First-principles data

AuPd3 (Cmmm)
functional: PBEsol
density of states within about 0.2 eV of the Fermi level: 1.491 states/eV per atom
mean Fermi velocity: 2.757 10⁵ m/s
shear modulus (Hill average): 48.86 GPa
Young's modulus (Hill average): 135.3 GPa
Poisson's ratio (Hill average): 0.385
longitudinal speed of sound in a polycrystal: 4.301 km/s